Computed values

Compound; Symmetry; System; Method; Result
trigonal KPtO6I; P312, No. 149; -; G0W0+BSE; energy of the first bright exciton 3.353 eV
cubic NaYRuH6; F-43m, No. 216; -0.8% biaxial strain in the (111) plane; HSE06+BSE; "energy of the first bright exciton 3.576 eV; n at 589 nm including e–h interaction 2.372"